* Rh5Ti2Zn in I4/mmm: BEEF-vdW volume of the unit cell (16 atoms) 230.7 Å³
* Mo3V2Zr in P2/m: DFT-HSE06 unit cell volume 93.15 Å³, number of atoms in the cell 6, volume per atom 15.53 Å³
* BaO2Sr in R-3m: r2SCAN0 cell volume (hexagonal axes) 226.9 Å³, number of formula units Z 3, volume per atom 18.91 Å³
* CMoNRu in P-6m2: MACE-MPA-0 (machine-learned potential) cell volume (8 atoms) 80.03 Å³
* ErISe in Pmmn: rVV10 (remark: not the ground state) cell volume (Z = 2) 207.6 Å³
* pyrite-type As2Pd: DFT-PBE conventional cell volume (Z = 4) 224.4 Å³
* InLa3Mg2 in Cmmm: DFT-r2SCAN unit cell volume (Z = 2) 376.3 Å³
* BaH6Mg2 in P4/mmm: DFT-HSE06 unit cell volume (9 atoms) 124.0 Å³
* BrIPdTe in P2_1/m: rVV10 volume of the unit cell 235.8 Å³, number of atoms in the cell 8, volume per atom 29.48 Å³
* K6Mg5(CO3)8 in R-3: r2SCAN+rVV10 unit-cell volume (hexagonal axes, 129 atoms) 1445 Å³, volume per atom 11.20 Å³
* Cd4Se5TeZn2 in P3m1: BEEF-vdW volume of the unit cell 353.4 Å³, number of atoms in the cell 12
* Sc4Ag2AuAl in R-3m: vdW-DF3-opt2 cell volume (hexagonal axes, 24 atoms) 466.7 Å³